{"formula": "NiGaO₃", "sg": "P1̄, #2", "case": "at a temperature of 300 K", "xc": "r²SCAN+U", "50% thermal conductivity accumulation frequency [1/cm]": 87, "90% thermal conductivity accumulation frequency [1/cm]": 217}
{"formula": "BaSr₂S₃", "sg": "Immm, #71", "case": "at a temperature of 600 K", "xc": "r²SCAN+rVV10", "50% thermal conductivity accumulation frequency [1/cm]": 49, "90% thermal conductivity accumulation frequency [1/cm]": 123}
{"formula": "ordered Sr₀.₈Ca₀.₂S", "sg": "I4/mmm, #139", "case": "at a temperature of 600 K", "xc": "r²SCAN+rVV10", "50% thermal conductivity accumulation frequency [1/cm]": 61, "90% thermal conductivity accumulation frequency [1/cm]": 126}
{"formula": "Ba₃SiO₅", "sg": "I4/mcm, #140", "case": "at a temperature of 300 K", "xc": "DFT-r2SCAN", "90% thermal conductivity accumulation frequency [1/cm]": 349}
{"formula": "B1 ScN", "case": "at a temperature of 600 K", "xc": "DFT-r2SCAN", "50% thermal conductivity accumulation frequency [1/cm]": 187, "90% thermal conductivity accumulation frequency [1/cm]": 397}
{"formula": "GaMoO₄", "sg": "I4₁md, #109", "case": "at a temperature of 600 K", "xc": "r²SCAN+U", "50% thermal conductivity accumulation frequency [1/cm]": 84, "90% thermal conductivity accumulation frequency [1/cm]": 258}
{"formula": "NiCr₅S₈", "sg": "P2/m, #10", "case": "at a temperature of 300 K", "xc": "DFT-r2SCAN", "50% thermal conductivity accumulation frequency [1/cm]": 72, "90% thermal conductivity accumulation frequency [1/cm]": 172}